DFT-PBEsol predicts that Ge₃SnSi₂N₈ [C2] has a cell volume V of 315.9 Å³ and a number of formula units Z of 2.
DFT-PBE gives CsCl-type SiRu a volume of the conventional unit cell (2 atoms) of 25.31 Å³.